Calculated properties

With r2SCAN+rVV10, we obtain for CdP2 (I4_122) a crystal density of 4.38 g/cm3, an energy relative to competing phases of 10 meV atom⁻¹ and a cohesive energy of the solid of 2.97 eV/atom. When CdP2 (α, Pna21) is measured, the density is 4.19 g/cm³ (single crystal, directly measured density). Calculations on Th21As4O36 (P-6) with r2SCAN yield a crystal density of 9.99 g/cm3, an energy relative to competing phases of 154 meV atom⁻¹ and a cohesive energy of the solid of 7.65 eV/atom. Calculations on K2Cd2O3 (P2_1/c) with PBE yield a crystal density of 4.38 g/cm3, an energy relative to competing phases of -9 meV atom⁻¹ and a cohesive energy of the solid of 2.92 eV/atom. Calculations on B2 LaZn with r2SCAN yield a crystal density of 6.41 g/cm3, an energy relative to competing phases of -11 meV atom⁻¹ and a DOS at the Fermi level of 0.98 per eV per atom. With r2SCAN+rVV10, we obtain for Rb2AgTaS4 (Fddd) a crystal density of 4.21 g/cm3, an energy relative to competing phases of -10 meV atom⁻¹ and a cohesive energy of the solid of 4.39 eV/atom. With optB86b-vdW, we obtain for Li4AgH3 (R-3m) a crystal density of 2.83 g/cm3 and a DOS at the Fermi level of 0.10 per eV per atom. Calculations on Li2Ti6O13 (C2/m) with r2SCAN+rVV10 yield a crystal density of 3.27 g/cm3, an energy relative to competing phases of 45 meV atom⁻¹ and a cohesive energy of the solid of 6.52 eV/atom. With r2SCAN, we obtain for TlPbSe2 (I-42m) a crystal density of 8.30 g/cm3, an energy relative to competing phases of 99 meV atom⁻¹ and a cohesive energy of the solid of 2.92 eV/atom. With r2SCAN+rVV10, we obtain for Li2CdSiS4 (I-42m) a crystal density of 2.91 g/cm3, an energy relative to competing phases of 9 meV atom⁻¹ and a cohesive energy of the solid of 3.84 eV/atom. Experimentally, Li2CdSiS4 (orthorhombic, Pmn21) has a density of 2.88 g/cm³ (X-ray density). With r2SCAN+rVV10, we obtain for Na2CoSe2 (Ibam) a crystal density of 3.89 g/cm3, an energy relative to competing phases of -5 meV atom⁻¹ and a cohesive energy of the solid of 3.42 eV/atom. Calculations on Cs2CoF6 (I4/mmm) with r2SCAN yield a crystal density of 4.13 g/cm3 and a cohesive energy of the solid of 3.84 eV/atom. With r2SCAN, we obtain for CaYTi2O6 (R3) (no spin) a crystal density of 4.37 g/cm3, a cohesive energy of the solid of 6.64 eV/atom and a DOS at the Fermi level of 1.008 per eV per atom.